K5CrO4F2 (Amm2)
functional: r2SCAN+U
saturation magnetisation μ_0M_s: 0.052 T

thulium rhodium boride (TmRh3B) (Pm-3m), (110) surface, top layer TmRhB, then 2 Rh
functional: r2SCAN
work function: 3.56 eV

TiAl contact on BAs (110)
functional: r2SCAN
areal energy density of the interface: 0.74 J m-2

barium copper tin oxide (Ba4Cu3SnO9) (Pm-3n)
functional: r2SCAN
one-dimensional rms displacement of Ba atoms at 0 K: 0.035 Å
one-dimensional rms displacement of Cu atoms at 0 K: 0.039 Å
one-dimensional rms displacement of Sn atoms at 0 K: 0.029 Å
one-dimensional rms displacement of O atoms at 0 K: 0.061 Å